| formula | symmetry | theory | energy separation between the spin-up and spin-down valence band maxima [eV] | opposite-spin conduction band edge above the CBM [eV] |
|---|---|---|---|---|
| InNiNaCl6 | P-31c | r²SCAN+U | 0.12 | 0.60 |